HSE06 predicts that CuGeP₂ (space group I-42d, tetragonal) has a lowest q = 0 optical phonon frequency ν_opt (minus sign if imaginary) of 98.76 cm^-1.